| Compound | Symmetry | System | Functional | Midgap formation energy [eV] |
|---|---|---|---|---|
| O2 S1 Se1 Sr2 Zn2 | P3m1 | point defect Va_Sr, 1b position, (x, y, z) = (1/3, 2/3, 0.49), growth chemical potentials giving the defect its lowest E_form | r²SCAN with HSE06 band edges | 2.94 |